Computed values

| crystal | space group | theory | result |
|---|---|---|---|
| HfZrTiNi3PdAs4 | No. 6 | r2SCAN meta-GGA | unit cell volume 176.3 Å³; number of atoms in the cell 11; volume per atom 16.03 Å³ |
| Zr4Fe6AlSi | No. 164 | r2SCAN meta-GGA | conventional cell volume (12 atoms) 179.3 Å³; volume per atom 14.94 Å³ |
| V2MoIr | No. 225 | r²SCAN+SOC | unit-cell volume 222.2 Å³; number of formula units Z 4 |
| YMn2Zn | No. 160 | BEEF-vdW | conventional cell volume (hexagonal axes) 207.9 Å³; number of atoms in the cell 12 |
| LiPaO3 | No. 166 | r²SCAN+rVV10 | volume of the conventional unit cell (hexagonal axes) 369.0 Å³; number of atoms in the cell 30; volume per atom 12.30 Å³ |
| Ti2Cr2CN | No. 74 | r²SCAN+rVV10 | unit-cell volume 251.7 Å³; number of formula units Z 4 |
| Mn2Fe2PdNi3 | No. 47 | MACE-MPA-0 (machine-learned potential) | volume of the unit cell 99.00 Å³; number of formula units Z 1 |
| Mn2Fe4Al3Sn3 | Imm2 | r2SCAN meta-GGA | unit-cell volume (Z = 2) 406.1 Å³; volume per atom 16.92 Å³ |